| Formula | Space group | Case | Functional | Remark | Result |
|---|---|---|---|---|---|
| MgSnP2 | I-42d | +1.2% uniaxial strain along [110] | HSE06 | - | theoretical minimum vertical band gap 2.054 eV |
| amorphous ZrO2–crystalline Ta interface, with 2 interfacial O atoms per nm² | - | - | r²SCAN | a learned potential made the glass; this method failed its lab check | gate electrode EWF 3.697 eV |